Simulation summary

compound	symmetry	functional	result
Ni3Y2B6	Cmmm, no. 65	r2SCAN	absorption cross section per unit volume of a small sphere in water from 400 to 700 nm 19 μm²/μm³; absorption cross section per unit volume of a small sphere in water from 700 to 1350 nm 4.6 μm²/μm³
LaAg2In	Fm-3m	r2SCAN	nearest-neighbour Ag–In distance 3.12 Å; nearest-neighbour La–Ag distance 3.12 Å
α-TeO2	P4_12_12, no. 92	r²SCAN+rVV10	total magnetic moment per atom 0.00 μ_B/atom
Ga5Cu6Y3	Immm, no. 71	r2SCAN	absorption cross section per unit volume of a small sphere in water from 400 to 700 nm 19 μm²/μm³; absorption cross section per unit volume of a small sphere in water from 700 to 1350 nm 5.2 μm²/μm³